DFT results

Q: What does DFT-r2SCAN give for Nb2MnPd (No. 123)?
A: The Néel temperature is 675 K, the mean-field estimate of the ordering temperature is 903 K, the Curie–Weiss θ is 879 K and the width of the magnon spectrum is 215 meV.

Q: What does DFT-HSE06 give for BaRuO4Cl (No. 2)?
A: The computed band gap is 1.59 eV.

Task: estimate the DFT-r2SCAN result for RbZn2(BO3)Cl2 (R32).
Answer: Cl quadrupolar coupling constant C_Q (absolute value) 19.1 MHz and maximum chlorine nuclear quadrupole resonance (NQR) frequency 9.56 MHz

Task: estimate the rVV10 result for Zn4Se3Te (No. 25) ([100]–[001] shear strain: +5.4%).
Answer: energy difference ΔE with respect to the unstrained lattice 3.184 meV per atom and shearing stress (τ) 0.773 GPa

Q: What does DFT-HSE06 give for electrons in ErAgPb (P-62m)?
A: The maximum PF/τ at 300 K is 0.84 ×10¹⁰ W/(m K² s), the maximum PF/τ at 600 K is 1.5 ×10¹⁰ W/(m K² s) and the maximum PF/τ at 900 K is 3.1 ×10¹⁰ W/(m K² s).

Q: What does DFT-r2SCAN give for strontium titanate (No. 99) (remark: signs depend on the cell's orientation)?
A: The second-order non-linear optical coefficient d33 is 11.8 pm/V and the second-order non-linear optical coefficient d31 is 4.01 pm/V.

Task: estimate the MACE-MPA-0 (machine-learned potential) result for Cd5Se3Te2 (No. 160) (uniaxially strained by +1.5% along [0001], zero transverse strain).
Answer: lowest zone-center optical phonon frequency (negative if imaginary) 22.13 1/cm

Task: estimate the r2SCAN+SOC result for germanium disulfide (No. 137).
Answer: electrical conductivity per relaxation time σ/τ of the undoped material at 900 K 0.00097 ×10¹⁸ per Ω m s